Calculated properties

Ta2Ir2GaSb [I-42d] / r2SCAN + spin-orbit coupling / valence spin splitting: 0.00 meV / valence spin splitting coefficient α: 0.12 eV Å / conduction spin splitting: 0.00 meV